DFT results

With r2SCAN, we obtain for AlGeSr in P6₃/mmc, #194 an absorption cross section per unit volume of a small sphere in water from 400 to 700 nm of 13 μm²/μm³ and an absorption cross section per unit volume of a small sphere in water from 700 to 1350 nm of 7.7 μm²/μm³.

With r2SCAN, we obtain for Ca₂PdSi₃ in Fmmm, #69 an absorption cross section per unit volume of a small sphere in water from 400 to 700 nm of 14 μm²/μm³ and an absorption cross section per unit volume of a small sphere in water from 700 to 1350 nm of 8.5 μm²/μm³.

With r2SCAN, we obtain for Ag₂BiPd in F4̄3m, #216 an absorption cross section per unit volume of a small sphere in water from 400 to 700 nm of 15 μm²/μm³ and an absorption cross section per unit volume of a small sphere in water from 700 to 1350 nm of 4.8 μm²/μm³.

Calculations on B₄CoNb in P6/mmm, #191 with r2SCAN yield an absorption cross section per unit volume of a small sphere in water from 400 to 700 nm of 13 μm²/μm³ and an absorption cross section per unit volume of a small sphere in water from 700 to 1350 nm of 4.3 μm²/μm³.

With r2SCAN, we obtain for As₃Ca₂MgNi₄ in P4̄m2, #115 an absorption cross section per unit volume of a small sphere in water from 400 to 700 nm of 26 μm²/μm³ and an absorption cross section per unit volume of a small sphere in water from 700 to 1350 nm of 7.4 μm²/μm³.

With r2SCAN, we obtain for Al₃La₂Ru in P6₃/mmc, #194 an absorption cross section per unit volume of a small sphere in water from 400 to 700 nm of 12 μm²/μm³ and an absorption cross section per unit volume of a small sphere in water from 700 to 1350 nm of 3.8 μm²/μm³.

With r2SCAN, we obtain for Nb₈Ta₃ in C2/m, #12 an absorption cross section per unit volume of a small sphere in water from 400 to 700 nm of 14 μm²/μm³ and an absorption cross section per unit volume of a small sphere in water from 700 to 1350 nm of 4.4 μm²/μm³.

Calculations on Sr2IrSn2 in C2/m with r2SCAN yield an absorption cross section per unit volume of a small sphere in water from 400 to 700 nm of 21 μm²/μm³ and an absorption cross section per unit volume of a small sphere in water from 700 to 1350 nm of 8.6 μm²/μm³.

With r2SCAN, we obtain for AuC₃Ti₄ in P6₃/mmc, #194 an absorption cross section per unit volume of a small sphere in water from 400 to 700 nm of 15 μm²/μm³ and an absorption cross section per unit volume of a small sphere in water from 700 to 1350 nm of 5.1 μm²/μm³.

With r2SCAN, we obtain for LaNi₂P₂Zr in P3̄m1, #164 an absorption cross section per unit volume of a small sphere in water from 400 to 700 nm of 14 μm²/μm³ and an absorption cross section per unit volume of a small sphere in water from 700 to 1350 nm of 7.5 μm²/μm³.

Calculations on A15 Nb3Os in Pm-3n with r2SCAN yield an absorption cross section per unit volume of a small sphere in water from 400 to 700 nm of 9.0 μm²/μm³ and an absorption cross section per unit volume of a small sphere in water from 700 to 1350 nm of 3.2 μm²/μm³.

Calculations on Sr2YPt4Zn3 in P-4m2 with r2SCAN yield an absorption cross section per unit volume of a small sphere in water from 400 to 700 nm of 23 μm²/μm³ and an absorption cross section per unit volume of a small sphere in water from 700 to 1350 nm of 6.0 μm²/μm³.

With r2SCAN, we obtain for Nb₅Sb₂Ta in P4̄m2, #115 an absorption cross section per unit volume of a small sphere in water from 400 to 700 nm of 9.9 μm²/μm³ and an absorption cross section per unit volume of a small sphere in water from 700 to 1350 nm of 3.7 μm²/μm³.

With r2SCAN, we obtain for Ge₃Ir₄ScSr₂ in P4̄m2, #115 an absorption cross section per unit volume of a small sphere in water from 400 to 700 nm of 14 μm²/μm³ and an absorption cross section per unit volume of a small sphere in water from 700 to 1350 nm of 6.0 μm²/μm³.

Calculations on Ti in R-3m with r2SCAN yield an absorption cross section per unit volume of a small sphere in water from 400 to 700 nm of 13 μm²/μm³ and an absorption cross section per unit volume of a small sphere in water from 700 to 1350 nm of 4.2 μm²/μm³.

Calculations on Cs₂Pd₂Te₄Th in C2/m, #12 with r2SCAN+rVV10 yield an absorption cross section per unit volume of a small sphere in water from 400 to 700 nm of 11 μm²/μm³ and an absorption cross section per unit volume of a small sphere in water from 700 to 1350 nm of 5.2 μm²/μm³.